With r2SCAN+U, we obtain for Cu2VO5 (P2_1/c) a volume of the conventional unit cell (Z = 4) of 419.8 Å³. Calculations on TlInF3 (C2/m) with r2SCAN yield a cell volume V (20 atoms) of 370.0 Å³. With r2SCANh, we obtain for In5PAs2Sb2 (Imm2) a volume of the conventional unit cell (20 atoms) of 602.8 Å³ and a volume per atom of 30.14 Å³. With HSE03, we obtain for ScSe2 (C2/m) a unit-cell volume (Z = 4) of 256.4 Å³. Calculations on RbGeBr2I (P4/mmm) with PET-OMAD-S (machine-learned potential) yield a conventional cell volume of 172.6 Å³ and a number of formula units Z of 1. With PBEsol, we obtain for AgB (I4/mmm) a unit-cell volume of 111.3 Å³ and a number of atoms in the cell of 8. With rVV10, we obtain for C16Co2F24S8 (P-1) a unit cell volume (Z = 1) of 699.8 Å³ and a volume per atom of 14.00 Å³. With r2SCAN+U+rVV10, we obtain for MgGeTeO6 (P312) a unit cell volume (9 atoms) of 96.21 Å³. Calculations on Ca3Sn2O7 (I4/mmm) with PBEsol yield a unit cell volume (Z = 2) of 320.3 Å³ and a volume per atom of 13.34 Å³. With PBEsol, we obtain for ZrTa5Pd2Zn4 (I4/mmm) a conventional cell volume (Z = 2) of 388.5 Å³. Calculations on Hg2SSe (I-42d) with Stillinger-Weber (force field) yield a cell volume of 425.3 Å³, a number of formula units Z of 4 and a volume per atom of 26.58 Å³. Calculations on ScAl2N3 (P6_3mc) with r2SCAN yield a volume of the unit cell (Z = 2) of 132.5 Å³ and a volume per atom of 11.04 Å³. With MACE-MPA-0 (machine-learned potential), we obtain for Ba2Cu3 (R-3m) a unit cell volume (hexagonal axes, 15 atoms) of 444.2 Å³ and a volume per atom of 29.61 Å³. Calculations on CaBiAsO6 (P312) with revTPSS yield a cell volume V (9 atoms) of 121.4 Å³. Calculations on VSnS4 (C2/m) with PBE+D3(BJ) yield a cell volume V of 234.6 Å³ and a number of formula units Z of 2. Calculations on Sr3Pt3Si (C2/m) with r2SCAN yield a cell volume V (Z = 4) of 702.2 Å³. With PET-OMat-S (machine-learned potential), we obtain for NiPd3Ge2Si2 (Pm) a unit-cell volume (Z = 1) of 121.2 Å³. With r2SCAN, we obtain for BaMg2As2 (I4/mmm) a unit-cell volume (10 atoms) of 258.1 Å³. Calculations on NiPtS2 (P-3m1) with PBEsol yield a unit cell volume of 57.82 Å³ and a number of atoms in the cell of 4. Calculations on Co2RhTa4Se12 (C2/m) with r2SCAN+rVV10 yield a unit-cell volume (Z = 2) of 804.5 Å³. Calculations on Zn4Se3S (P-43m) with r2SCAN+rVV10 yield a volume of the conventional unit cell of 173.0 Å³ and a number of formula units Z of 1. Calculations on Sr4Zr3O10 (Pbca) with r2SCAN yield a unit-cell volume of 988.0 Å³ and a number of atoms in the cell of 68. Calculations on ScAlSi (I4/mmm) with r2SCAN yield a cell volume (Z = 4) of 206.6 Å³ and a volume per atom of 17.22 Å³. With PBEsol, we obtain for AuAg2 (C2/m) a volume of the conventional unit cell (12 atoms) of 201.1 Å³.